Computed values

Q: What does DFT (r2SCAN) give for hcp cobalt (T/K = 600)?
A: The frequency at which the normalised accumulated lattice thermal conductivity reaches 50% is 155 cm-1 and the frequency at which the normalised accumulated lattice thermal conductivity reaches 90% is 219 cm-1.

Task: estimate the DFT (r2SCAN) result for TmP5 (thulium pentaphosphide) in P2_1/m (T/K = 300).
Answer: frequency at which the normalised accumulated lattice thermal conductivity reaches 50% 51 cm-1 and frequency at which the normalised accumulated lattice thermal conductivity reaches 90% 137 cm-1

Q: What does DFT (r2SCAN) give for Li7SbO6 in R3 (T/K = 300)?
A: The frequency at which the normalised accumulated lattice thermal conductivity reaches 50% is 78 cm-1 and the frequency at which the normalised accumulated lattice thermal conductivity reaches 90% is 145 cm-1.

Q: What does r²SCAN+rVV10 give for HfP2S6 in R3 (at 600 K)?
A: The frequency at which the normalised accumulated lattice thermal conductivity reaches 50% is 39 cm-1 and the frequency at which the normalised accumulated lattice thermal conductivity reaches 90% is 75 cm-1.